Simulation summary

Within HSE06 + SOC, CB electrons in hexagonal strontium hydride (space group P63/mmc, No. 194) is found to have a Seebeck coefficient at 600 K and a carrier concentration of 1e+18 cm⁻³ of -592 uV/K, a Seebeck coefficient at 600 K and a carrier concentration of 1e+19 cm⁻³ of -395 uV/K, a Seebeck coefficient at 600 K and a carrier concentration of 1e+20 cm⁻³ of -205 uV/K and a Seebeck coefficient at 600 K and a carrier concentration of 1e+21 cm⁻³ of -65 uV/K.
Holes in ScOCl (space group Pmmn) was studied in HSE06 + SOC, where its Seebeck coefficient at 600 K and a carrier concentration of 1e+18 cm⁻³ equals 799 uV/K, its Seebeck coefficient at 600 K and a carrier concentration of 1e+19 cm⁻³ equals 601 uV/K, its Seebeck coefficient at 600 K and a carrier concentration of 1e+20 cm⁻³ equals 404 uV/K and its Seebeck coefficient at 600 K and a carrier concentration of 1e+21 cm⁻³ equals 215 uV/K.
CB electrons in monoclinic SnO5S (space group C2/c, No. 15) was studied in r2SCAN + SOC, where its Seebeck coefficient at 600 K and a carrier concentration of 1e+18 cm⁻³ equals -523 uV/K, its Seebeck coefficient at 600 K and a carrier concentration of 1e+19 cm⁻³ equals -327 uV/K, its Seebeck coefficient at 600 K and a carrier concentration of 1e+20 cm⁻³ equals -147 uV/K and its Seebeck coefficient at 600 K and a carrier concentration of 1e+21 cm⁻³ equals -43 uV/K.
Positive charge carriers (holes) in trigonal strontium boroarsenate (space group P3121, No. 152) was studied in r2SCAN + SOC, where its Seebeck coefficient at 600 K and a carrier concentration of 1e+18 cm⁻³ equals 729 uV/K, its Seebeck coefficient at 600 K and a carrier concentration of 1e+19 cm⁻³ equals 530 uV/K, its Seebeck coefficient at 600 K and a carrier concentration of 1e+20 cm⁻³ equals 331 uV/K and its Seebeck coefficient at 600 K and a carrier concentration of 1e+21 cm⁻³ equals 122 uV/K.
CB electrons in cubic tribarium silicate (space group P-43m, No. 215) was studied in HSE06 + SOC, where its Seebeck coefficient at 600 K and a carrier concentration of 1e+18 cm⁻³ equals -472 uV/K, its Seebeck coefficient at 600 K and a carrier concentration of 1e+19 cm⁻³ equals -278 uV/K and its Seebeck coefficient at 600 K and a carrier concentration of 1e+20 cm⁻³ equals -108 uV/K.
Positive charge carriers (holes) in hexagonal magnesium diboride was studied in r2SCAN + SOC (remark: The undoped crystal's own electrons and holes change the coefficient by 10 μV/K or more up to 10²¹ per cm³ at 300 K, up to 10²¹ at 600 K and up to 10²¹ at 900 K, and the second set's often at heavier doping and lower temperature too. Those values hang on the overlap, and on giving electrons and holes the same relaxation time. r2SCAN can close a real gap. HSE06 gives these bands no gap), where its Seebeck coefficient at 600 K and a carrier concentration of 1e+18 cm⁻³ equals 5 uV/K, its Seebeck coefficient at 600 K and a carrier concentration of 1e+19 cm⁻³ equals 5 uV/K, its Seebeck coefficient at 600 K and a carrier concentration of 1e+20 cm⁻³ equals 5 uV/K and its Seebeck coefficient at 600 K and a carrier concentration of 1e+21 cm⁻³ equals 5 uV/K.
Within HSE06 + SOC, CB electrons in monoclinic SnLi2S3 (space group C2/c, No. 15) is found to have a Seebeck coefficient at 600 K and a carrier concentration of 1e+18 cm⁻³ of -632 uV/K, a Seebeck coefficient at 600 K and a carrier concentration of 1e+19 cm⁻³ of -435 uV/K, a Seebeck coefficient at 600 K and a carrier concentration of 1e+20 cm⁻³ of -248 uV/K and a Seebeck coefficient at 600 K and a carrier concentration of 1e+21 cm⁻³ of -93 uV/K.
Within r2SCAN + SOC, holes in BaMg2Sn2 (space group P4/nmm) (remark: The undoped crystal's own electrons and holes change the coefficient by 10 μV/K or more up to 10²¹ per cm³ at 300 K, up to 10²¹ at 600 K and up to 10²¹ at 900 K, and the second set's often at heavier doping and lower temperature too. Those values, of which some even have their sign reversed, hang on the overlap, and on giving electrons and holes the same relaxation time. r2SCAN can close a real gap. HSE06 gives these bands no gap) is found to have a Seebeck coefficient at 600 K and a carrier concentration of 1e+20 cm⁻³ of 2 uV/K and a Seebeck coefficient at 600 K and a carrier concentration of 1e+21 cm⁻³ of -15 uV/K.